Computed values

| crystal | space group | experiment | functional | result |
|---|---|---|---|---|
| RbAuBr4 | P21/c | - | r²SCAN+rVV10 | pressure coefficient dω/dp of the highest optical phonon 4.8 cm-1/GPa; mode Grüneisen parameter of the highest-frequency phonon 0.27; minimum mode Grüneisen parameter for frequencies at or above 50 cm-1 0.04; volumetric elastic modulus 14 GPa |
| anti-K2NiF4-type K4OBr2 | - | - | r²SCAN+rVV10 | pressure coefficient dω/dp of the highest optical phonon 31.1 cm-1/GPa; mode Grüneisen parameter of the highest-frequency phonon 2.06; minimum mode Grüneisen parameter for frequencies at or above 50 cm-1 -0.6; volumetric elastic modulus 20 GPa |
| CuLaSb2 | P4/nmm, #129 | - | r²SCAN+rVV10 | pressure coefficient dω/dp of the highest optical phonon 4.4 cm-1/GPa; mode Grüneisen parameter of the highest-frequency phonon 1.84; minimum mode Grüneisen parameter for frequencies at or above 50 cm-1 1.1; volumetric elastic modulus 72 GPa |
| o-MgB12C2 | - | - | DFT-r2SCAN | pressure coefficient dω/dp of the highest optical phonon 6.1 cm-1/GPa; mode Grüneisen parameter of the highest-frequency phonon 1.15; minimum mode Grüneisen parameter for frequencies at or above 50 cm-1 0.2; volumetric elastic modulus 234 GPa |
| ordered GeSe0.875S0.125 | P-1, #2 | - | r²SCAN+rVV10 | pressure coefficient dω/dp of the highest optical phonon -0.8 cm-1/GPa; mode Grüneisen parameter of the highest-frequency phonon -0.07; minimum mode Grüneisen parameter for frequencies at or above 50 cm-1 -0.22; volumetric elastic modulus 26 GPa |
| Fe2Ta4N | Fd-3m, #227 | - | DFT-r2SCAN | pressure coefficient dω/dp of the highest optical phonon 4.0 cm-1/GPa; mode Grüneisen parameter of the highest-frequency phonon 1.65; minimum mode Grüneisen parameter for frequencies at or above 50 cm-1 1.1; volumetric elastic modulus 241 GPa |
| modified-fluorite RuO2 | - | bulk modulus = 399 GPa (cubic Pa-3) | DFT-r2SCAN | pressure coefficient dω/dp of the highest optical phonon 3.5 cm-1/GPa; mode Grüneisen parameter of the highest-frequency phonon 1.50; volumetric elastic modulus 264 GPa |
| HoNaCs2Cl6 | Fm-3m, #225 | - | r²SCAN+rVV10 | pressure coefficient dω/dp of the highest optical phonon 13.2 cm-1/GPa; mode Grüneisen parameter of the highest-frequency phonon 1.10; minimum mode Grüneisen parameter for frequencies at or above 50 cm-1 0.3; volumetric elastic modulus 25 GPa |
| cubic TaC | - | bulk modulus = 283 GPa (rock salt, single crystal, from measured single-crystal elastic constants) | DFT-r2SCAN | pressure coefficient dω/dp of the highest optical phonon 3.3 cm-1/GPa; mode Grüneisen parameter of the highest-frequency phonon 2.06; minimum mode Grüneisen parameter for frequencies at or above 50 cm-1 2.06; volumetric elastic modulus 339 GPa |
| Ag2SiS3 | P21/c, #14 | - | DFT-r2SCAN | pressure coefficient dω/dp of the highest optical phonon 6.0 cm-1/GPa; mode Grüneisen parameter of the highest-frequency phonon 0.42; minimum mode Grüneisen parameter for frequencies at or above 50 cm-1 -0.21; volumetric elastic modulus 41 GPa |
| NiMg2O4 | Imma, #74 | - | r²SCAN+U | pressure coefficient dω/dp of the highest optical phonon 5.5 cm-1/GPa; mode Grüneisen parameter of the highest-frequency phonon 1.25; minimum mode Grüneisen parameter for frequencies at or above 50 cm-1 -0.32; volumetric elastic modulus 160 GPa |
| Nb4BaO11 | P6322, #182 | - | DFT-r2SCAN | pressure coefficient dω/dp of the highest optical phonon 5.1 cm-1/GPa; mode Grüneisen parameter of the highest-frequency phonon 1.00; minimum mode Grüneisen parameter for frequencies at or above 50 cm-1 -1.7; volumetric elastic modulus 171 GPa |